DFT results

When Ca3Pt8Ag (R3m) is calculated with DFT-r2SCAN, the ħω_p (intraband, unscreened) is 4.41 eV, the plasmonic figure of merit −ε′/ε″ at 633 nm is 0.47, the opaque-surface solar absorptance α_sol is 36 %, the visible light transmission (VLT) through a 10 nm film is 27 %, the hyperbolic bandwidth is 0.00 eV and the average imaginary part of the interband relative permittivity (800–2500 nm) is 41.
When LaAu2In (P63/mmc) is calculated with DFT-r2SCAN, the ħω_p (intraband, unscreened) is 4.80 eV, the minimum unscreened ħω_p over polarizations is 4.30 eV, the energy of the lowest plasmon mode is 11.59 eV, the plasmonic figure of merit −ε′/ε″ at 633 nm is 0.35, the opaque-surface solar absorptance α_sol is 38 % and the visible light transmission (VLT) through a 10 nm film is 40 %.